Computed values

Compound	Space group	Functional	E_form [eV/atom]
trigonal Y2LaSi	P-3m1	DFT (r2SCAN)	-0.3
tetragonal Cu9Tl2Se6	P422	DFT (r2SCAN)	-0.2